SnTh2Cs2Te6 (C2/m); r2SCAN+rVV10; centre of gravity of the occupied Sn 5s states with respect to the top of the valence band: -5.19 eV; Sn 5p PDOS per atom integrated over occupied states: 1.8; Te 5s PDOS per atom integrated over occupied states: 1.7; centre of gravity of the occupied Te 5s states with respect to the top of the valence band: -10.18 eV; Te 5p PDOS per atom integrated over occupied states: 4.6; centre of gravity of the occupied Te 5p states with respect to the top of the valence band: -1.63 eV
BiPoI (P3m1); r2SCAN+rVV10; centre of gravity of the occupied I 5p states with respect to the top of the valence band: -2.23 eV
PbSrBa2Se4 (P2/m); r2SCAN+rVV10; centre of gravity of the occupied Se 4p states with respect to the top of the valence band: -1.24 eV
CuAsCl (R-3m); r2SCAN+rVV10; centre of gravity of the occupied Cl 3p states with respect to the top of the valence band: -4.34 eV
TaBaRbSe4 (P2_1/m); r2SCAN+rVV10; centre of gravity of the occupied Se 4p states with respect to the top of the valence band: -1.62 eV
Ga2TeSe2 (Cc); r2SCAN+rVV10; centre of gravity of the occupied Te 5p states with respect to the top of the valence band: -2.50 eV; Se 4p PDOS per atom integrated over occupied states: 4.4; centre of gravity of the occupied Se 4p states with respect to the top of the valence band: -2.64 eV
InK3As2 (Ibam); r2SCAN+rVV10; centre of gravity of the occupied As 4s states with respect to the top of the valence band: -9.34 eV; As 4p PDOS per atom integrated over occupied states: 4.3; centre of gravity of the occupied As 4p states with respect to the top of the valence band: -1.04 eV
Sn3CaCs4Se9 (R3); r2SCAN+rVV10; centre of gravity of the occupied Se 4p states with respect to the top of the valence band: -1.41 eV
FeBiCsCl6 (C2); r2SCAN+U+rVV10; centre of gravity of the occupied Fe 3d states with respect to the top of the valence band: -3.58 eV; Cl 3p PDOS per atom integrated over occupied states: 5.6; centre of gravity of the occupied Cl 3p states with respect to the top of the valence band: -2.54 eV
In2BaP2 (P2_1/m); r2SCAN+rVV10; centre of gravity of the occupied P 3p states with respect to the top of the valence band: -2.62 eV
ZnGdFrTe3 (Cmcm); r2SCAN+rVV10; centre of gravity of the occupied Te 5s states with respect to the top of the valence band: -10.50 eV; Te 5p PDOS per atom integrated over occupied states: 4.8; centre of gravity of the occupied Te 5p states with respect to the top of the valence band: -1.81 eV
Cd2SnS4 (I-4); r2SCAN+rVV10; centre of gravity of the occupied S 3p states with respect to the top of the valence band: -1.96 eV
RbBiZnSe3 (P21/m); r2SCAN+rVV10; centre of gravity of the occupied Zn 3d states with respect to the top of the valence band: -6.38 eV; Se 4p PDOS per atom integrated over occupied states: 4.9; centre of gravity of the occupied Se 4p states with respect to the top of the valence band: -1.82 eV
MnCoTlCl6 (P1); r2SCAN+U+rVV10; centre of gravity of the occupied Mn 3d states with respect to the top of the valence band: -3.96 eV; Cl 3p PDOS per atom integrated over occupied states: 5.5; centre of gravity of the occupied Cl 3p states with respect to the top of the valence band: -2.50 eV
C16H28Cl2Pt (P-1); r2SCAN+rVV10; centre of gravity of the occupied Cl 3p states with respect to the top of the valence band: -1.98 eV
C8H8Br2Pt (P2_1/c); r2SCAN+rVV10; centre of gravity of the occupied Br 4p states with respect to the top of the valence band: -1.40 eV
ZrCoCuS4 (Imma); DFT (r2SCAN); centre of gravity of the occupied S 3p states with respect to the top of the valence band: -3.66 eV
Cu2CeSe3 (P2_1/m); r2SCAN+rVV10; centre of gravity of the occupied Se 4p states with respect to the top of the valence band: -3.22 eV
BaGd2Cl8 (C2/m); r2SCAN+rVV10; centre of gravity of the occupied Cl 3p states with respect to the top of the valence band: -1.78 eV
FeUI6 (C2/m); r2SCAN+U+rVV10; centre of gravity of the occupied I 5p states with respect to the top of the valence band: -2.09 eV
CsMnAcBr6 (P-31c); r2SCAN+U+rVV10; centre of gravity of the occupied Ac 5f states with respect to the top of the valence band: -1.21 eV; Br 4p PDOS per atom integrated over occupied states: 5.5; centre of gravity of the occupied Br 4p states with respect to the top of the valence band: -1.43 eV
SnZnSrSe4 (Ama2); r2SCAN+rVV10; centre of gravity of the occupied Se 4p states with respect to the top of the valence band: -1.81 eV
CdTlI3 (Pnma); r2SCAN+rVV10; centre of gravity of the occupied I 5p states with respect to the top of the valence band: -1.59 eV
MnLaRbS3 (Cmcm); r2SCAN+rVV10; centre of gravity of the occupied Mn 3d states with respect to the top of the valence band: -2.44 eV; S 3p PDOS per atom integrated over occupied states: 4.9; centre of gravity of the occupied S 3p states with respect to the top of the valence band: -2.07 eV